Calculated properties

Task: estimate the r²SCAN result for the (010) surface of Cs3IrF6 (C2/m) (12.8 Å film).
Answer: calculated smallest direct gap 2.789 eV

Task: estimate the r²SCAN + SOC result for valence-band holes in Li₅Pt₂H₉ (I4/mcm) (remark: The undoped crystal's own electrons and holes change the coefficient by 10 μV/K or more up to 10¹⁹ per cm³ at 300 K, up to 10²⁰ at 600 K and up to 10²⁰ at 900 K, and the second set's often at heavier doping and lower temperature too. Those values, of which some even have their sign reversed, hang on the gap, and on giving electrons and holes the same relaxation time. r2SCAN usually makes a gap too narrow. HSE06 gives these bands a gap of 0.78 eV).
Answer: highest power factor over relaxation time (300 K) 6.2 ×10¹⁰ W/(m K² s), highest power factor over relaxation time (600 K) 13 ×10¹⁰ W/(m K² s) and highest power factor over relaxation time (900 K) 18 ×10¹⁰ W/(m K² s)

Task: estimate the r²SCAN result for ordered Hf₀.₅Zr₀.₅Si₂ (Amm2).
Answer: mean Bader basin volume (Hf) 13.5 Å³, mean Bader basin volume (Zr) 13.7 Å³ and mean Bader basin volume (Si) 17.9 Å³

Task: estimate the r²SCAN with HSE06 band edges result for an O vacancy defect (Vac(O)) in ErMoO₄Cl (C2/m) (Wyckoff 4i, x = 0.46, y = 0, z = 0.2, growth conditions giving the defect its lowest formation energy) (remark: further charges may be stable).
Answer: formation energy with Fermi level in mid gap 1.21 eV

Task: estimate the GGA-PBEsol result for InGaSe₃ (P6₃/mmc).
Answer: lowest optical phonon at the zone centre (negative if imaginary) -119.2 cm⁻¹

Q: What does r²SCANh, of the electrons alone, at long wavelengths give for K₂SrTi₁₀O₂₂ (Cm)?
A: The birefringence is 0.159 and the refractive index is 2.139.

Task: estimate the r²SCAN+rVV10 result for Rh₃SBr₇ (P3m1).
Answer: mean Bader basin volume (Rh) 14.6 Å³, mean Bader basin volume (S) 22.1 Å³ and mean Bader basin volume (Br) 28.4 Å³

Q: What does r²SCAN give for La₈As₃SeS₄ (R3̄m)?
A: The plasma energy (a) is 3.6 eV and the plasma energy (c) is 4.0 eV.

Task: estimate the r²SCAN result for Rb₃YTa₂O₈ (P3̄m1).
Answer: calculated band gap 5.00 eV

Task: estimate the r²SCAN+D4 result for C₁₄H₇O₃N₂Cl₂F (P1̄).
Answer: shear modulus 5 GPa and Young's modulus 12 GPa

Task: estimate the GGA-PBEsol result for a freestanding sheet of AgSb₂BiSe₆.
Answer: calculated band gap 0.49 eV

Task: estimate the r²SCAN result for the (112) Sr₅Sn₃ surface (I4/mcm) (Sr-terminated, with 2 Sr beneath).
Answer: work function 2.66 eV

Q: What does r²SCAN give for SrCa2Rh3O8 (R3m)?
A: The largest spin moment within a sphere is 0.18 μB.

Q: What does HSE06 give for Rb₄Zr₆BCl₁₈ (C2/m)?
A: The calculated band gap is 0.62 eV.

Task: estimate the r²SCAN+rVV10 result for the (100) surface of La4Bi3 (I-43d) (ending in half a plane of Bi over 2 La).
Answer: tensile surface stress averaged over directions 0.3 N/m

Task: estimate the r²SCAN result for Mn₂Pd₃Pt₄ (C2/m).
Answer: log moment slope with log volume 0.39 and hydrostatic bulk modulus 196 GPa

Q: What does LAK give for InSbGeSe4 (R3m) (remark: doubtful: it includes the strain energy of another functional's geometry)?
A: The formation energy is -0.28 eV per atom.

Task: estimate the r²SCAN result for V₂Ir₃Pt (Cmmm).
Answer: unscreened plasma energy of free electrons 4.55 eV, least unscreened plasma energy over polarisations 4.18 eV, sunlight absorbed by an opaque piece 33 %, daylight through a 10 nm film 9 %, width of hyperbolic range 0.00 eV and mean interband ε2 from 800 to 2500 nm 60

Task: estimate the HSE06 result for Ga on Ti's site next to a vacancy of O in rutile TiO2 (P42/mnm) (remark: sensitive to the host's soft mode).
Answer: net spin moment (charge +2) 1 μB, net spin moment (charge +1) 0 μB and net spin moment (charge 0) 1 μB

Q: What does r²SCAN give for ZnScGaO₄ (R3m)?
A: The quadrupole coupling size (Sc) is 23.2 MHz, the highest NQR line (Sc) is 4.97 MHz, the field gradient Vzz (Ga) is -3.76 ×10²¹ V/m², the field gradient's asymmetry (Ga) is 0.00, the quadrupole coupling size (Ga) is 15.6 MHz and the highest NQR line (Ga) is 7.78 MHz.

Q: What does r²SCAN+rVV10 give for Ca₂LaMgN (P4/mmm)?
A: The shear modulus is 32.6 GPa, the Young's modulus is 79.8 GPa, the Poisson ratio is 0.23, the density is 3.29 g/cm³, the hydrostatic bulk modulus is 46.6 GPa and the universal anisotropy index is 0.40.

Q: What does r²SCAN give for Zr₃Fe₄Ge₂ (P6̄2m)?
A: The volume is 16.1 Å³ per atom.

Task: estimate the HSE06 result for CeCrF₅ (C2/c).
Answer: calculated least direct gap 3.81 eV

Task: estimate the r²SCAN result for Na6Zn(SO4)4·2H2O (P-1).
Answer: energy above hull 0.0 meV/atom, cohesive energy 4.17 eV/atom and density 2.79 g/cm³